Task: estimate the r²SCAN result for BePO₂N (P2₁) (temperature: 300).
Answer: c-axis phonon thermal conductivity κph at T = 300 K (Boltzmann transport equation, r²SCAN meta-GGA) 50.34 W m-1 K-1

Q: What does r2SCAN+rVV10 give for SnGeTe2 (R3m) (temperature: 300)?
A: The c-axis phonon thermal conductivity κph at T = 300 K (Boltzmann transport equation, r²SCAN meta-GGA) is 1.43 W m-1 K-1.

Task: estimate the r²SCAN result for Mg2W3O8 (P63mc) (temperature: 300).
Answer: c-axis phonon thermal conductivity κph at T = 300 K (Boltzmann transport equation, r²SCAN meta-GGA) 11.34 W m-1 K-1

Task: estimate the r2SCAN+rVV10 result for Bi₂TeS₂ (R3m) (temperature: 300).
Answer: c-axis phonon thermal conductivity κph at T = 300 K (Boltzmann transport equation, r²SCAN meta-GGA) 0.88 W m-1 K-1

Task: estimate the r²SCAN result for ordered Cd₀.₂₅Zn₀.₇₅Sb₂ (C2) (temperature: 300).
Answer: c-axis phonon thermal conductivity κph at T = 300 K (Boltzmann transport equation, r²SCAN meta-GGA) 3.54 W m-1 K-1

Task: estimate the r²SCAN result for Cs₃CuSn₄ (Pmmn) (temperature: 300).
Answer: c-axis phonon thermal conductivity κph at T = 300 K (Boltzmann transport equation, r²SCAN meta-GGA) 0.69 W m-1 K-1

Q: What does r²SCAN give for GaAl(BO₃)₂ (R-3) (temperature: 300, grain: 20)?
A: The c-axis phonon thermal conductivity κph at T = 300 K (Boltzmann transport equation, r²SCAN meta-GGA) is 19.62 W m-1 K-1.

Q: What does r²SCAN give for K3LiSi4 (Pnma) (temperature: 300)?
A: The c-axis phonon thermal conductivity κph at T = 300 K (Boltzmann transport equation, r²SCAN meta-GGA) is 0.54 W m-1 K-1.

Q: What does r²SCAN give for trithorium tetraphosphide (Th₃P₄) (I-43d) (temperature: 300)?
A: The c-axis phonon thermal conductivity κph at T = 300 K (Boltzmann transport equation, r²SCAN meta-GGA) is 4.46 W m-1 K-1.

Task: estimate the r²SCAN result for chalcopyrite-type BeSiP₂ (temperature: 300).
Answer: c-axis phonon thermal conductivity κph at T = 300 K (Boltzmann transport equation, r²SCAN meta-GGA) 131.61 W m-1 K-1

Task: estimate the r2SCAN+rVV10 result for CsTiNbO5 (Pnma) (temperature: 300).
Answer: c-axis phonon thermal conductivity κph at T = 300 K (Boltzmann transport equation, r²SCAN meta-GGA) 1.10 W m-1 K-1